Computed values

tin(II) phosphite (Cc, #9) was studied in r²SCAN, where its RI for light linearly polarised in the direction θ = 32° (from z), φ = 0° (from x) equals 1.831, its refractive index for polarisation parallel to the b-axis equals 1.882 and its RI for light linearly polarised in the direction θ = 58° (from z), φ = 180° (from x) equals 1.892.
zinc tetraphosphide (P41212, #92) was studied in r²SCAN, where its no equals 3.632 and its refractive index for polarisation parallel to the c-axis equals 3.576.
Within r²SCAN, YSiF7 (P21) is found to have a RI for light linearly polarised in the direction θ = 58° (from z), φ = 180° (from x) of 1.446, a refractive index for polarisation parallel to the b-axis of 1.448 and a RI for light linearly polarised in the direction θ = 32° (from z), φ = 0° (from x) of 1.458.
Ca10V6O25 (P-6) was studied in r²SCAN, where its no equals 1.839 and its refractive index for polarisation parallel to the c-axis equals 1.824.